PBEsol gives Ag1 Ga7 (#225) a frequency of the lowest Γ-point optical mode (negative values denote imaginary frequencies) of 28.97 cm^-1.